First-principles data

Within r2SCAN+U, RaCoF<sub>6</sub> (C2/m) is found to have a b-axis hole mass m<sub>h</sub>,b of 7.2 m₀, an effective mass of holes in a direction inclined at 15° to [10−1] of 10 m₀ and an effective mass of holes in a direction inclined at 2° to [101] of 20 m₀.
CuNbN2 (R-3m) was studied in r2SCAN, where its basal-plane hole effective mass equals 0.26 m₀ and its c-axis hole effective mass equals 0.59 m₀.
LiCaBr<sub>3</sub> (P2<sub>1</sub>/m) was studied in r2SCAN+rVV10, where its c-axis hole effective mass equals 1.0 m₀, its b-axis hole mass m<sub>h</sub>,b equals 2.3 m₀ and its m<sub>h</sub>* normal to the bc plane equals 5.6 m₀.
Within r2SCAN, Li<sub>2</sub>PbZrF<sub>8</sub> (I-4) is found to have a basal-plane hole effective mass of 16 m₀ and a c-axis hole effective mass of 4.0 m₀.